* Ta₃TiW₂C₃ (P3m1, No. 156): r2SCAN+rVV10 unit cell volume 118.3 Å³, number of formula units Z 1, volume per atom 13.14 Å³